First-principles data

- Mg3MnN4 [Pmn21]: DFT-r2SCAN Mn-3d N(E_F) per eV per Mn atom 1.16, N-2p N(E_F) per eV per N atom 0.37
- S1 Se2 Sn2 [Cmc2_1, #36]: r²SCAN+rVV10 Sn-5s N(E_F) per eV per Sn atom 0.30, Sn-5p N(E_F) per eV per Sn atom 0.15, Se-4p N(E_F) per eV per Se atom 0.44, S-3p N(E_F) per eV per S atom 0.42
- La2 Pd1 Pt1 [R-3m, #166]: DFT-r2SCAN La-5d N(E_F) per eV per La atom 0.65, La-4f N(E_F) per eV per La atom 0.087, Pd-4d N(E_F) per eV per Pd atom 0.047, Pt-5d N(E_F) per eV per Pt atom 0.055
- Cu1 La3 Ni1 [C2/m, #12]: DFT-r2SCAN La-5d N(E_F) per eV per La atom 1.10, La-4f N(E_F) per eV per La atom 0.11, Ni-3d N(E_F) per eV per Ni atom 0.31, Cu-3d N(E_F) per eV per Cu atom 0.079
- Cu1 Ge4 Pd3 Sr2 [P-4m2, #115]: DFT-r2SCAN Sr-4d N(E_F) per eV per Sr atom 0.45, Pd-4d N(E_F) per eV per Pd atom 0.37, Cu-3d N(E_F) per eV per Cu atom 0.15, Ge-4s N(E_F) per eV per Ge atom 0.051, Ge-4p N(E_F) per eV per Ge atom 0.53
- Ag3 Cl8 Mn2 [C2/m, #12]: r²SCAN+U+rVV10 Ag-4d N(E_F) per eV per Ag atom 0.60, Mn-3d N(E_F) per eV per Mn atom 0.15, Cl-3p N(E_F) per eV per Cl atom 0.35
- Rh3 Ti2 Zn1 [P4/mmm, #123]: DFT-r2SCAN Ti-3d N(E_F) per eV per Ti atom 0.82, Rh-4d N(E_F) per eV per Rh atom 0.45, Zn-3d N(E_F) per eV per Zn atom 0.004
- ordered Zr0.5Ti0.5Rh [P4/mmm, #123]: DFT-r2SCAN Zr-4d N(E_F) per eV per Zr atom 1.42, Ti-3d N(E_F) per eV per Ti atom 0.84, Rh-4d N(E_F) per eV per Rh atom 0.44